Crystal & Symmetry & Case & Functional & Remark & Result \\
\hline
Ca2MnZrO6 & P2_1/c & for T = 300 K & r2SCAN+U & - & frequency at 50% cumulative lattice thermal conductivity 83 cm-1; frequency at 90% cumulative lattice thermal conductivity 253 cm-1 \\
t-ZrO2 & - & calcium incorporated on the zirconium sublattice, at the chemical potential limit most favorable to the defect & r2SCAN with HSE06 band edges & further charges may be stable & charge-state 0 formation energy (E_F at the VB maximum) 3.46 eV; charge-state -2 formation energy (E_F at the VB maximum) 6.04 eV \\
ordered HfSe1.5Te0.5 & P3m1 & uniaxial [1-100] strain of -2.25% & HSE06+D3(BJ) & - & theoretical band gap 0.00 eV \\
YAuSi2 & Cmcm & - & DFT (r2SCAN) & - & theoretical fundamental gap including spin–orbit effects 0.00 eV \\
Cu3Al & P63/mmc & - & hybrid DFT (HSE06) & - & electronic DOS in a window of about ±0.2 eV centered on the Fermi energy 0.236 states/eV per atom \\
Sr5Au3 & I4/mcm & - & DFT (r2SCAN) & - & n(Au 5d) per atom summed over filled states 9.9; gold 5d band centre (filled states only, Fermi level at zero) -4.66 eV \\
Cs2Cu2HfS4 & C2/m & - & DFT (r2SCAN) & - & b-axis electron effective mass 0.25 m₀; electron effective mass in a direction tilted 2 degrees from the c axis 0.93 m₀; m_e* at 2° from the (100) plane normal 3.0 m₀ \\
Zr2BAs & Cmcm & - & DFT (PBEsol) & - & θ_D from the mean sound velocity 487.1 K \\
Y2InN & P63/mmc & - & DFT (r2SCAN) & - & average interband contribution to Im(ε) in the 800–2500 nm range 17 \\
orthorhombic perovskite SrRhO3 & - & (100) face & RPBE & - & O adsorption energy (RPBE) 1.95 eV; E_ads of OOH (RPBE) 3.37 eV; E_ads(O) − E_ads(OOH) (RPBE) -1.42 eV \\
CaY5Ag4 & P4/mmm & - & DFT (r2SCAN) & - & single-crystal elastic constant C11 85.9 GPa; single-crystal elastic constant C12 39.4 GPa; single-crystal elastic constant C13 37.9 GPa; single-crystal elastic constant C33 80.8 GPa; single-crystal elastic constant C44 28.7 GPa; single-crystal elastic constant C66 25.6 GPa \\
Ac4CoCl5 & Immm & (100) surface, 8.0 Å film & SevenNet-l3i5 (machine-learned potential) & - & surface energy per unit area 0.26 J/m2 \\
Cr3RuRh6 & P2_1/m & Mössbauer hyperfine parameters of 99Ru & DFT (r2SCAN) & - & δ_IS (Ru, rel. to Ru metal) 0.00 mm/s; Ru quadrupole coupling constant 0.08 mm/s; principal component of the electric field gradient at the ruthenium site 0.98 ×10²¹ V/m²; ruthenium electric field gradient (EFG) asymmetry parameter 0.73 \\
CeHf7O16 & P1 & - & hybrid DFT (HSE06) & - & theoretical band gap 3.85 eV \\
Pt3Cu2Au & Fddd & - & DFT (r2SCAN) & - & theoretical band gap 0.00 eV \\
AgCuInGaTe4 & I-4 & Mg on In's site, in the growth that favours it most & r2SCAN+rVV10 with HSE06 band edges & - & charge-state 0 formation energy (E_F at the VB maximum) 0.60 eV; charge-state -1 formation energy (E_F at the VB maximum) 0.62 eV \\
CsRbK2Au2Sb2 & Pm & - & DFT (r2SCAN) & - & ω_max(Γ) of the simulation cell 175.2 cm-1; mixing energy relative to RbKAuSb and CsKAuSb in the Ama2 structure 0.833 meV atom⁻¹ \\
B4AlP3As2 & R3m & - & DFT (r2SCAN) & - & formation energy per atom -0.23 eV/atom \\
ordered Mg0.75Zn0.25Se & P-43m & - & GW (G₀W₀@r2SCAN) & - & theoretical band gap 4.04 eV \\
GeO2 glass & - & nitrogen interstitial, site-averaged & hybrid DFT (HSE06) & this method missed its lab check; a learned potential made the glass & vertical charge transition level above the VBM, charge -2 to -1 2.06 eV; -2 → -1 charge transition level below the conduction band bottom, atoms fixed in the relaxed structure of charge state -2 3.16 eV \\
LaUO2I2 & P4mm & - & r2SCAN+rVV10 & - & formation energy per atom -2.79 eV/atom \\
PbSc2Te4 & Cmcm & - & r2SCAN+rVV10 & - & average QTAIM atomic volume of Pb 26.8 Å^3; average QTAIM atomic volume of Sc 11.9 Å^3; average QTAIM atomic volume of Te 40.4 Å^3 \\
Ta4Fe5Ge & P4/mmm & - & MS-B86bl & doubtful: it includes the strain energy of another functional's geometry & formation energy per atom -0.17 eV/atom \\
Ca3AuZn & C2/m & - & DFT (r2SCAN) & - & luminous transmittance T_lum for a 10 nm thin film 51 %; spectral extent of optical hyperbolicity 0.00 eV; average interband contribution to Im(ε) in the 800–2500 nm range 35 \\